GGA-PBEsol predicts that Na₄MnSiF₁₂ (R3̄m) has a unit cell volume (hexagonal axes, 54 atoms) of 656.5 Å³. PET-MAD-S 1.6 (machine-learned potential) gives Nb₃Pt₂ (I4/mmm) a conventional cell volume (10 atoms) of 171.9 Å³ and a volume per atom of 17.19 Å³. r2SCAN+rVV10 predicts that MgCN₂ (R3̄m) has a unit cell volume (hexagonal axes) of 129.1 Å³ and a number of atoms in the cell of 12. r²SCAN gives MgYAu₄Zn₂ (R3̄m) a cell volume (hexagonal axes) of 439.8 Å³, a number of atoms in the cell of 24 and a volume per atom of 18.32 Å³. PET-OMAD-S (machine-learned potential) gives Sn₃GeSi₂N₈ (Pm) a volume of the unit cell of 184.8 Å³ and a number of formula units Z of 1. r²SCAN predicts that Ta2MoFe6 (P63/mmc) has a conventional cell volume (36 atoms) of 479.5 Å³. GGA-PBEsol gives TiGeSi (F222) a unit cell volume of 351.2 Å³ and a number of formula units Z of 8. r²SCAN predicts that Gd₅Mo₂O₁₂ (C2/m) has a cell volume (Z = 2) of 519.5 Å³ and a volume per atom of 13.67 Å³. r2SCAN+U predicts that La₂CoFeO₆ (C2/m) has a cell volume (20 atoms) of 237.0 Å³ and a volume per atom of 11.85 Å³. rVV10 predicts that ZnCdN₄F₄ (C2/m) (remark: doubtful: the cell isn't fully relaxed) has a cell volume (20 atoms) of 303.1 Å³. MS1 predicts that Hf₃TaNb₂Au₂ (I4mm) has a volume of the conventional unit cell of 297.6 Å³ and a number of atoms in the cell of 16. HSE predicts that In₂Al₂PSb₃ (P3m1) has a conventional cell volume of 237.5 Å³ and a number of formula units Z of 1. GFN1-xTB (tight binding) gives NaLiTi₄O₈ (F4̄3m) a cell volume of 483.2 Å³ and a number of formula units Z of 4. r2SCAN+rVV10 gives SiO (Pmna) a cell volume V (Z = 8) of 254.1 Å³. r²SCAN gives CuSc₄N₃ (P6₃/mmc) a unit cell volume of 209.6 Å³ and a number of formula units Z of 2. rVV10 predicts that Sb₃GaSeS₃Te₂ (Cm) has a cell volume of 560.8 Å³ and a number of formula units Z of 2. HSE predicts that CoRuCu10 (Cm) has a volume of the unit cell (24 atoms) of 293.8 Å³ and a volume per atom of 12.24 Å³. r2SCAN+rVV10 predicts that C₂₆H₂₈CoN₄O₁₂ (P1̄) has a unit cell volume of 674.5 Å³, a number of formula units Z of 1 and a volume per atom of 9.500 Å³. HSE predicts that CaV₂O₆ (C2/m) has a unit cell volume of 272.6 Å³ and a number of atoms in the cell of 18. GGA-PBEsol predicts that TaCo₂B₄ (Immm) has a unit cell volume of 116.1 Å³, a number of formula units Z of 2 and a volume per atom of 8.291 Å³. r²SCAN gives ReTcC (P63mc) a unit-cell volume of 68.34 Å³ and a number of formula units Z of 2. MACE-MPA-0 (machine-learned potential) predicts that AgZn3 (P-6m2) has a conventional cell volume of 63.01 Å³, a number of atoms in the cell of 4 and a volume per atom of 15.75 Å³. r²SCAN predicts that Ga₅Ge₂Bi (R3̄m) has a unit-cell volume (hexagonal axes) of 500.6 Å³ and a number of formula units Z of 3. r²SCAN predicts that V2Mo (P-3m1) has a unit-cell volume of 42.00 Å³ and a number of formula units Z of 1. DFT-LDA gives In2PBr (R3m) a volume of the unit cell (hexagonal axes) of 365.5 Å³ and a number of atoms in the cell of 12. rev-vdW-DF2 gives Hf (Fm-3m) a unit cell volume (4 atoms) of 88.76 Å³ and a volume per atom of 22.19 Å³. HSE predicts that Ag₃Pd₃InSb (Imm2) has a cell volume (Z = 2) of 282.5 Å³. r²SCAN predicts that Ti₂PtAl₃ (R3̄m) has a volume of the unit cell (hexagonal axes) of 280.5 Å³, a number of atoms in the cell of 18 and a volume per atom of 15.58 Å³. GGA-PBE gives Er₂Fe₁₄Ga₃C₂ (C2/m) a conventional cell volume of 530.9 Å³, a number of formula units Z of 2 and a volume per atom of 12.64 Å³. r²SCAN gives Pb₄Se₃Te (Cmmm) a cell volume V of 492.9 Å³, a number of formula units Z of 2 and a volume per atom of 30.81 Å³. r²SCAN gives Hf4SnGe (P4/mcc) a cell volume V of 247.6 Å³ and a number of formula units Z of 2. r²SCAN predicts that Ir₃Cu (R3̄m) has a cell volume V (hexagonal axes, Z = 3) of 164.0 Å³ and a volume per atom of 13.67 Å³.